Simulation summary

r²SCAN+rVV10 predicts that a-B0.49C0.24H0.17N0.1 (ρ = 2.634 g/cm³) (remark: a learned potential made the glass; the glass is under strong stress) has a Cahill-Pohl minimum thermal conductivity at 300 K of 2.0 W/(m K), a Cahill-Pohl minimum thermal conductivity at high temperature of 4.7 W/(m K), a longitudinal speed of sound of 13.2 km/s and a transverse speed of sound of 7.63 km/s. HSEsol gives CsLu(AsO4)F (Pna21) a formation energy of -2.63 eV per atom. HSE predicts that antiperovskite La3InO (Pm-3m) (at 1.5 GPa) has a density of states within about 0.2 eV of the Fermi level of 0.471 states/eV per atom. r²SCAN predicts that Si6C3Sn2Ge (Fmm2) has a volume of 17.8 Å³ per atom. r²SCAN+U predicts that the sodium zinc cobalt fluoride Na2ZnCoF6 (P21/c) has a bulk over shear modulus of 2.26, a longitudinal sound speed of 5.53 km/s, a transverse sound speed of 2.92 km/s, a mean sound speed of 3.26 km/s, a Debye temperature of 429 K and a minimum lattice thermal conductivity of 1.2 W/(m K). HSE gives selenium-site fluorine in ordered BeTe0.5Se0.5 (I-42d) (remark: further charges may be stable) a transition level above valence band (+1/-1) of 2.20 eV and a transition level below conduction band (+1/-1) of 0.76 eV. r²SCAN+rVV10 gives Tl4AgPu3S8 (R-3m) a sizes of spin moments (with spin-orbit coupling, Pu) of 4.13 μB and a net spin moment (with spin-orbit coupling) of 12.55 μB per formula unit. GGA-PBEsol predicts that intermetallic Cr2Co (Fd-3m) has a volume of 11.1 Å³ per atom. r²SCAN gives Ta2ZnGa2Al3 (P-4m2) a reflectance (450 nm) of 51 %, a reflectance (550 nm) of 47 %, a reflectance (633 nm) of 47 % and a reflectance (650 nm) of 47 %. PET-MAD-S 1.6 (machine-learned potential) predicts that TlCuCdS2 (P2/c) has a lowest optical phonon at the zone centre (negative if imaginary) of 31.63 cm⁻¹. r²SCAN gives intermetallic La2Ag3Zn4Ga (P-4m2) a reflectance (450 nm) of 55 %, a reflectance (550 nm) of 60 %, a reflectance (633 nm) of 63 % and a reflectance (650 nm) of 64 %. r²SCAN gives intermetallic HfTi4Bi4 (I4/m) a bulk modulus of 54 GPa. r²SCAN gives the beryllium copper indium selenide BeCuInSe3 (Cm) a formation energy of -0.65 eV per atom. r²SCAN+rVV10 gives intermetallic La2Sn3Bi3 (Pmmm) a mean Bader charge (La) of 1.40 e, a mean Bader charge (Sn) of -0.40 e and a mean Bader charge (Bi) of -0.53 e. r²SCAN predicts that the copper niobium sulfide CuNbS3 (Cmcm) has an electrons per atom (filled shells, Cu 3d) of 9.7, a band centre from the Fermi level (filled shells, Cu 3d) of -2.22 eV, an electrons per atom (filled shells, Nb 4d) of 3.9, an electrons per atom (filled shells, S 3p) of 4.5 and a band centre from the Fermi level (filled shells, S 3p) of -4.13 eV. r²SCAN+rVV10 gives Pb2UCl8 (C2/m) a volume of 29.6 Å³ per atom. HSE gives an oxygen vacancy next to magnesium-site titanium in magnesium oxide MgO a binding energy (positive if they attract) (Fermi level at mid-gap) of -0.25 eV, a binding energy (positive if they attract) (Fermi level at the conduction band's bottom) of 0.85 eV and a binding energy (positive if they attract) (between neutral defects) of 0.59 eV. r²SCAN gives the samarium palladium silicide SmPdSi (Pnma) a resistivity times mean free path along worst axis of 23.0 ×10⁻¹⁶ Ω m². r²SCAN gives the rubidium copper palladium sulfide RbCuPdS5 (P21/m) an energy above hull of 0.0 meV/atom, a cohesive energy of 3.48 eV/atom and a density of 3.88 g/cm³. r²SCAN gives a (001) slab of cobalt titanium sulfide CoTi2S4 (C2/m) (top layer S, then Ti) an outer atoms move out from slab middle (S) of 0.09 Å. optPBE-vdW predicts that the lead tin selenide PbSn2Se3 (Immm) (+2.25% isotropic strain within the (001) plane) has an energy relative to the unstrained cell of 7.197 meV/atom and a mean in-plane stress, positive in tension of 1.782 GPa. r²SCAN gives NbMoSn2 (Cmmm) a density of 6.91 g/cm³, an energy above competing phases of 67 meV/atom, a cohesive energy of 4.67 eV/atom and a states at Fermi level of 0.35 per eV per atom. r²SCAN+rVV10 predicts that the calcium magnesium telluride CaMgTe2 (R-3m) has an energy above hull of 34 meV/atom, a cohesive energy of 3.70 eV/atom, a density of 4.59 g/cm³ and a formation energy with spin-orbit coupling of -1.435 eV/atom. r²SCAN predicts that Sr4Al6PoO12 (I-43m) has a mean Bader charge (Sr) of 1.63 e, a mean Bader charge (Al) of 2.57 e, a mean Bader charge (Po) of -1.47 e and a mean Bader charge (O) of -1.70 e. r²SCAN predicts that intermetallic Mg2Ir2Zn3 (C2/m) has a unscreened plasma energy of free electrons of 4.97 eV, a least unscreened plasma energy over polarisations of 3.96 eV, a lowest plasmon of 15.85 eV, a plasmonic quality −ε1/ε2 at 633 nm of 0.48, a sunlight absorbed by an opaque piece of 36 % and a daylight through a 10 nm film of 28 %. r²SCAN predicts that Ba2SrMg (P4/mmm) (on the lattice of Ba2SrZn) has a resistivity from phonons at 300 K (in the basal plane) of 65.77 μΩ cm, a resistivity from phonons at 300 K (along c) of 110.0 μΩ cm, an electron-phonon coupling constant λ of 0.544 and an electrons' mean free path at 300 K of 3.678 nm. r²SCAN with HSE06 band edges gives interstitial hafnium in ordered Hf0.75Ti0.25O2 (P-1) (remark: further charges may be stable) a unpaired electrons (charge +4) of 0.00, a unpaired electrons (charge +3) of 1, a unpaired electrons (charge +2) of 2 and a unpaired electrons (charge +1) of 1. r²SCAN+rVV10 predicts that rocksalt PrBi has a bulk modulus of 56 GPa. r²SCAN predicts that the cerium nickel boride Ce2Ni5B4 (C2/m) has an elastic constant (C44) of 64.2 GPa, an elastic constant (C55) of 42.2 GPa, an elastic constant (C66) of 109 GPa, an elastic constant (C15) of 28.0 GPa, an elastic constant (C25) of -5.4 GPa and an elastic constant (C35) of 6.8 GPa. r²SCAN gives cobalt at an interstitial site in thortveitite-type Sc2Ge2O7 (C2/m) a volume that one added Co atom takes up of 7.3 Å³ and a change of the cell's net moment with one Co atom added of 3 μB. GGA-PBEsol gives SrBaAsCl (R3m) (remark: doubtful) a hole mass (harmonic mean over directions) of 0.670 m_e. HSE gives Fr2LiGa3F12 (R-3m) a computed band gap of 7.89 eV.